First-principles data

1. cubic Li3Bi: DFT (r2SCAN) conventional cell volume 298.4 Å³, number of atoms in the cell 16
2. GaAl2InO6 [Cm]: MACE-MPA-0 (machine-learned potential) conventional cell volume 219.2 Å³, number of formula units Z 2, volume per atom 10.96 Å³
3. BiSbS2I2 [Pmc2_1]: PBE+D3(BJ) conventional cell volume (12 atoms) 352.0 Å³, volume per atom 29.33 Å³
4. Ni6Al5Pb [Cmmm]: hybrid DFT (HSE06) conventional cell volume (24 atoms) 303.4 Å³